DFT results

compound & symmetry & functional & remark & result \\
\hline
Y$_{2}$Ni$_{3}$PdSi$_{4}$ & P$\bar{4}$m2 & r2SCAN & - & modulus of elasticity in shear 72.5 GPa; Young's modulus (Y) 187 GPa; Poisson's ratio σ 0.29; theoretical density 6.26 g cm⁻³; modulus of hydrostatic compression 148 GPa; universal elastic anisotropy (A$_{U}$) 0.39 \\
SmPd2Al2 & P4/nmm & r2SCAN & 4f moments left out & total magnetic moment per atom 0.00 μ_B/atom \\